r2SCAN+rVV10 predicts that a Ba₃S₄I₂(111̄) slab (C2/c) (I-terminated, with S beneath, from the bulk band edges) has a surface electron affinity (EA) of 2.4 eV.

hybrid DFT (HSE06) gives a Mg₃IrO₆(112̄0) slab (R3̄) (O-terminated, with Mg beneath, from the bulk band edges) a surface electron affinity (EA) of 5.4 eV.

r2SCAN+rVV10 predicts that a Na₂LiCoH₆(112̄0) slab (P3̄m1) (t_film = 10.0 Å) has a surface electron affinity (EA) of 2.7 eV.

DFT (r2SCAN) gives an InAlO₃(101̄0) slab (P6₃/mmc) (AlO₂-terminated, with In₂O₂ beneath, from the bulk band edges) a surface electron affinity (EA) of 3.2 eV.

DFT (r2SCAN) predicts that a CoSF(101) slab (P2/m) (F-terminated, with S beneath, from the bulk band edges) has a surface electron affinity (EA) of 5.8 eV.

r2SCAN+rVV10 gives a Sr₃Ge₂As₄(010) slab (P2₁/c) (Sr₂As-terminated, with As beneath, from the bulk band edges) a surface electron affinity (EA) of 3.1 eV.

hybrid DFT (HSE06) predicts that a magnesium scandium selenide spinel(100) slab (terminated by a half layer of Mg, with 2 Se beneath, from the bulk band edges) has a surface electron affinity (EA) of 4.1 eV.

hybrid DFT (HSE06) gives the (11-20) surface of CdGaAsS (R3m) (ending in CdGaAsS over CdGaAsS, from the bulk band edges) a surface electron affinity (EA) of 4.3 eV.

DFT (r2SCAN) gives a skutterudite Co₂Ge₃S₃(011̄2) slab (terminated by a half layer of S, with Ge beneath, from the bulk band edges) a surface electron affinity (EA) of 4.0 eV.

DFT (r2SCAN) predicts that a X2-LSO(101̄) slab (C2/c) (O-terminated, with O and Lu beneath, from the bulk band edges) has a surface electron affinity (EA) of 2.4 eV.

HSE12s predicts that a sheet of Sb2S2Te has an electron affinity (EA) of 4.8 eV.

TASK predicts that an AlBiS₂(110) slab (P2/c) (t_film = 9.6 Å) has a surface electron affinity (EA) of 4.3 eV.

hybrid DFT (HSE06) gives a Gd₅Y₁₁O₂₄(001) slab (P1) (GdO₃-terminated, with Gd₂YO₃ beneath, from the bulk band edges) a surface electron affinity (EA) of 0.1 eV.

r2SCAN+rVV10 gives an InGeTe₃(0001) slab (P3̄1m) (terminated by 3 Te, with Ge beneath, from the bulk band edges) a surface electron affinity (EA) of 4.7 eV.

hybrid DFT (HSE06) gives the (001) surface of Ca3Cu2O5 (Immm) (ending in O over Ca, from the bulk band edges) a surface electron affinity (EA) of 1.7 eV.

DFT (r2SCAN) gives a Ga₂Ge₂O₇(010) slab (C2/m) (t_film = 12.8 Å) a surface electron affinity (EA) of 4.9 eV.

hybrid DFT (HSE06) gives a cadmium cyanamide(101̄4) slab (R3̄m) (N-terminated, with CdC beneath, from the bulk band edges) a surface electron affinity (EA) of 2.4 eV.

HSEsol gives an In₂Ga₂As₃Sb(010) slab (Cm) (t_film = 6.3 Å) a surface electron affinity (EA) of 4.6 eV.

r2SCAN+rVV10 predicts that a (100) slab of potassium hexachlororuthenate(IV) (C2/m) (Cl-terminated, with K beneath, from the bulk band edges) has a surface electron affinity (EA) of 5.4 eV.

DFT (r2SCAN) predicts that a RbSm₃F₁₀(100) slab (Fm3̄m) (Sm-terminated, with a half layer of Rb and 4 F beneath, from the bulk band edges) (remark: 4f levels left out) has a surface electron affinity (EA) of 0.4 eV.

r2SCAN+D3(BJ) gives a freestanding sheet of TiSn₄S₈Se₂ (C2/m) (layer count 1) a surface electron affinity (EA) of 5.8 eV.

r2SCAN+rVV10 gives the (010) surface of Sb2Se3 (P21/c) (ending in Se over Se and 2 Sb, from the bulk band edges) a surface electron affinity (EA) of 4.2 eV. Experimentally, Sb2Se3 (Pnma) has a surface electron affinity of 4.15 eV.